Computed values

Formula	Symmetry	Case	Method	Result
LiNdOSe	P4/nmm	-	r²SCAN	first-neighbor distance r(Nd–O) 2.34 angstrom; first-neighbor distance r(Li–Se) 2.55 angstrom
MoRuSi	I4mm	-	r²SCAN	calculated energy band gap 0.00 eV
SbPO4	Cmcm	-	PBEsol+D3	cell volume per atom 12.8 Å³/atom
RuIr3O8	Immm	(011) surface, ending in 2 O over RuIr	r²SCAN	WF 5.81 eV